Simulation summary

compound	symmetry	method	result
CsYHgSe3	Cmcm	vdW-DF-cx	unit cell volume 730.8 Å³; number of atoms in the cell 24
Ba$_2$HN	R$\bar{3}$m	RPBE	unit cell volume (hexagonal axes, 12 atoms) 306.8 Å³
PdRuF6	P-31c	r2SCAN meta-GGA	unit cell volume 207.4 Å³; number of atoms in the cell 16
Ca2LaLu	P4mm	PET-OMat-S (machine-learned potential)	unit cell volume (Z = 1) 149.4 Å³
GaAl2P3	Pmn21	DFT (PBEsol)	unit cell volume (Z = 2) 244.3 Å³
GeSi	Cmc2$_1$	PET-MAD-S 1.6 (machine-learned potential)	unit cell volume 171.3 Å³; number of formula units Z 4; volume per atom 21.41 Å³
AsO$_3$Sc	R3m	SevenNet-0+D3(BJ) (machine-learned potential)	unit cell volume (hexagonal axes) 217.8 Å³; number of atoms in the cell 15
Cs$_2$GeSb$_2$	C2/c	r2SCAN+rVV10	unit cell volume 832.2 Å³; number of formula units Z 4